Simulation summary

Within optB86b-vdW, AsTeSe<sub>2</sub> (P1) is found to have a sliding energy barrier of 12.29 meV/Å² and an interlayer sliding barrier (at the harder gap if there are two) of 12.29 meV/Å².
Within r²SCAN, Ba<sub>2</sub>ZnGa<sub>4</sub>Al<sub>3</sub> (P-4m2) is found to have an electron-phonon interaction constant λ<sub>el</sub>-ph of 0.38, a proportion of the total e-ph coupling strength λ carried by the three lowest-lying branches of 19 %, a T<sub>c</sub> of 0.15 K, an anisotropic T<sub>c</sub> of 0.14 K, a superconducting transition temperature from the McMillan formula of 0.18 K and a T<sub>c</sub>^AD of 0.18 K.
Y<sub>3</sub>CuAu<sub>2</sub>Cd<sub>2</sub>In (Amm2) was studied in r²SCAN, where its interband ε<sub>2</sub> at 3 eV equals 11 and its interband ε<sub>2</sub> at 5 eV equals 6.9.
Within WC, Ruddlesden-Popper Ba2SnO4 (I4/mmm) is found to have a calculated E<sub>g</sub>^dir of 3.076 eV.
Within r²SCAN, Cu<sub>10</sub>Zn (C2/m) is found to have a (ρλ)_max (worst transport axis) of 7.68 ×10⁻¹⁶ Ω m².
Sc4SiC2Sb (P-6m2) was studied in r²SCAN, where its optical absorption per unit volume of a small spherical particle in water between 400 and 700 nm equals 19 μm²/μm³ and its optical absorption per unit volume of a small spherical particle in water between 700 and 1350 nm equals 4.9 μm²/μm³.
Mn<sub>5</sub>P (Cmmm) was studied in r²SCAN, where its saturation magnetization equals 0.37 T and its degree of spin polarisation at the Fermi energy equals 18 %.
Within r2SCAN's bands fitted to HSE06's (with spin-orbit coupling), MgZnSb4 (F222) (temperature: 600, bands: hse06, carriers: holes, doping: 19) is found to have a HSE06+SOC band gap of the bands used of 0.93 eV.
Within r²SCAN, half-Heusler MgCuSb is found to have an electronic density of states near the Fermi level (within about 0.2 eV) of 0.101 states/eV per atom, a polarization-averaged intraband plasma energy of 2.188 eV and a ⟨ρλ⟩ (orientational average) of 60.55 10⁻¹⁶ Ω m².
Tm<sub>Mg</sub> in Mg<sub>2</sub>Al<sub>2</sub>S<sub>5</sub> (P-3m1) (in the growth limit that most favours this defect) was studied in r2SCAN+rVV10 with HSE06 band edges, where its formation energy (E<sub>F</sub> = E<sub>g</sub>/2) equals -0.59 eV.
Ca<sub>6</sub>Ag<sub>2</sub>NS (P2<sub>1</sub>/c) was studied in r2SCAN+rVV10, where its V<sub>zz</sub>(Ag) equals -4.92 ×10²¹ V/m², its (V<sub>xx</sub> − V<sub>yy</sub>)/V<sub>zz</sub> at the Ag site equals 0.43, its V<sub>zz</sub>(N) equals -0.36 ×10²¹ V/m², its (V<sub>xx</sub> − V<sub>yy</sub>)/V<sub>zz</sub> at the N site equals 0.36, its magnitude of C<sub>Q</sub>(N) equals 0.178 MHz and its highest pure quadrupole resonance frequency of nitrogen equals 0.149 MHz.
Within r²SCAN, Ce<sub>2</sub>NpPuP<sub>4</sub> (P2/m) is found to have a cohesive energy per atom of 5.27 eV atom⁻¹ and a density of 7.40 g/cc.